| crystal | symmetry | system | method | remark | result |
|---|---|---|---|---|---|
| WMoSe2Te2 | Cm | sheet, 2 layers | r2SCAN+D3(BJ) | - | energy of cleavage 0.44 J m⁻² |
| CH10AlFN2O6P2 | Cmcm, no. 63 | Cl-on-O substitution (ClO), site 8g at 0.17 0.61 0.25 | DD-RSH-CAM | - | (+/-) transition level above the valence band 6.52 eV; (+/-) transition level below the conduction band 3.59 eV |
| hexagonal GaN(0001)A on top of cubic HfO2(111), fit 2 | - | - | r2SCAN+rVV10 | - | work of separation W_sep 2.56 J m⁻²; minimum distance across the interface d_min 1.78 Å; interface dipole potential 1.10 eV |
| cubic In2O3 | - | Sn–C defect pair (SnIn–CO) | HSE06 hybrid DFT | - | binding energy Eb ((C_{O}–Sn_{In})^{2+} from C_{O}^{2+} + Sn_{In}^{+} + e⁻, positive means attraction) -0.22 eV; binding energy Eb ((C_{O}–Sn_{In})^{0} from C_{O}^{2+} + Sn_{In}^{+} + 3 e⁻, positive means attraction) 0.34 eV |
| Hf3Fe8Si | R3m, no. 160 | - | r2SCAN+SOC | - | spin contribution to the magnetization 1.11 T |
| Mn5VO8 | C2/m, no. 12 | - | r2SCAN+U | - | Nv at 300 K 8.9e+19 cm⁻³; splitting between the top valence band and the next same-spin band 0.08 eV; E_VBM − E_VBM(opposite spin) 0.08 eV |
| Ta2NbMoC3 | R3m | - | SevenNet-l3i5 (machine-learned potential) | - | ΔHf -0.40 eV per atom |
| InAl2Sb3 | Imm2, no. 44 | - | GGA-PBEsol | - | softest optical mode frequency at q = 0 (negative if unstable) 47.29 cm^-1; average κL at 300 K 14.94 W/mK; mean phonon thermal conductivity κph at 300 K, excluding phonon-isotope scattering 15.05 W/mK |
| ScNi2Si3 | I4/mmm, no. 139 | - | r2SCAN meta-GGA | - | resistivity–mean free path product along the worst axis 37.0 ×10⁻¹⁶ Ω m²; degree of spin polarization of the current 19 % |
| InAs/InAs0.25P0.75 on In0.625Al0.375As(110) | - | - | HSE06+SOC | - | Ec(InAs0.25P0.75) - Ec(InAs) 0.273 eV; Ev(InAs) - Ev(InAs0.25P0.75) 0.439 eV; calculated bandgap of InAs 0.375 eV; calculated bandgap of InAs0.25P0.75 1.09 eV |
| BaSr4In2 | R-3m, no. 166 | - | r2SCAN meta-GGA | - | 400–700 nm absorption cross section per volume of a sphere in water in the small-particle limit 27 μm²/μm³; 700–1350 nm absorption cross section per volume of a sphere in water in the small-particle limit 6.8 μm²/μm³ |
| BaFe2Nb4O14 | P-1, no. 2 | - | r2SCAN+U | - | calculated E_gap 2.97 eV |
| In4GaAs5 | I-4m2, no. 119 | neutral Ga antisite on the In site (GaIn) (site 1 of 2), 30-atom cell | GGA-PBEsol | - | calculated E_gap (HOMO-LUMO) 0.000 eV |
| PuIr2 | Fd-3m, no. 227 | W-on-Pu substitution (WPu), 1 in 8 | HISS | doubtful: the cells may be in different spin or electronic states, so their differences needn't come from the stated change | D(E) averaged from about 0.4 eV below to about 0.4 eV above EF 0.529 states/eV per atom; spin polarisation of the electronic states near the Fermi level 15.09 %; net spin magnetisation per cell 35.12 μB; maximum site-projected spin moment 4.912 μB |
| γ-LiAlSiO4 | - | - | r2SCAN meta-GGA | - | specific isochoric heat capacity cv at T = 298 K 0.874 J g⁻¹ K⁻¹ |
| Y3Ni2PdAl3 | P-62m | - | r2SCAN meta-GGA | - | bare conduction-electron plasma energy Ep 4.10 eV; smallest eigenvalue of the unscreened plasma frequency tensor 3.34 eV; lowest plasmon frequency 14.54 eV; fraction of incident sunlight absorbed by an opaque specimen 41 %; luminous transmittance of a 10 nm thick film 25 %; hyperbolic bandwidth 0.00 eV |